First-principles data

| Compound | Space group | System | Method | Volume per atom [Å^3/atom] |
|---|---|---|---|---|
| CuBS2 | I-42d | +4.5% uniaxial strain along [001] | PBEsol+D3 | 13.9 |
| CsNaPuO3 | P21/m, monoclinic | - | DFT-r2SCAN | 20.1 |